We ran r²SCAN on Ag2HgSiTe4 (I-4) (temperature: 600, carriers: holes, doping: 19) and found that its longitudinal modulus used as AMSET input is 63 GPa.